Calculations on S on F's site in ErMoO4F [P21/c] (in the growth that favours it most) with r2SCAN with HSE06 band edges (remark: further charges may be stable) yield an E_form (EF at midgap) of 2.11 eV.

With r2SCAN with HSE06 band edges, we obtain for the point defect F_O in MnAgO4 [P21/c, no. 14] (4e (0.23, 0.56, 0.48), μi from equilibrium with the host's decomposition phases) an E_form (EF at midgap) of 0.63 eV.

Calculations on the point defect I_Te in MoTe2 [P-6m2, no. 187] (Wyck. 2h, x/a = 1/3, y/b = 2/3, z/c = 0.08, growth limit with the lowest defect E_f) with r2SCAN+rVV10 with HSE06 band edges yield an E_form (EF at midgap) of 1.54 eV.

With r2SCAN with HSE06 band edges, we obtain for Cl on S's site in LaCuS2 [P21/c] (site 4e at 0.42 0.12 0.72, in the growth that favours it most) (remark: further charges may be stable) an E_form (EF at midgap) of 0.86 eV.